DFT results

CaTi2SnO6 (Amm2, orthorhombic) | r2SCAN meta-GGA | elastic constant (C44) 42.5 GPa | elastic constant (C55) 54.6 GPa | elastic constant (C66) 100 GPa
stibnite Sb2S3 (Pnma), Sn on Sb's site, site 4c at 0.35 0.25 0.97, in the growth that favours it most | r2SCAN+rVV10 with HSE06 band edges (remark: further charges may be stable) | formation energy with Fermi level in mid gap 0.33 eV
Au2C (P63/mmc, hexagonal) | DFT (PBEsol) | lowest optical phonon at the zone centre (negative if imaginary) -34.73 cm⁻¹
EuAgSF (P4/nmm) | DFT (PBEsol) | lowest optical phonon at the zone centre (negative if imaginary) 44.23 cm⁻¹
Ba5Bi2O10 (Cc, monoclinic) | r2SCAN meta-GGA | elastic constant (C44) 22.0 GPa | elastic constant (C55) 23.1 GPa | elastic constant (C66) 26.7 GPa | elastic constant (C15) -2.1 GPa | elastic constant (C25) -3.9 GPa | elastic constant (C35) 1.9 GPa
Ga3Al3PAs5 (Pmm2, orthorhombic), neutral antisite Ga on the As sublattice (GaAs) (next to 4 Al), 24-atom cell, from the pure elements | WC (remark: doubtful: it includes the strain energy of another functional's geometry) | formation energy 2.95 eV
ScAg2Zn2 (Cm, monoclinic) | r2SCAN meta-GGA | formation energy -0.19 eV/atom
2D heterostructure PtSeS/HfSe2 | HSE06 with r2SCAN's spin-orbit shift | calculated lower sheet's gap 1.13 eV | calculated upper sheet's gap 2.11 eV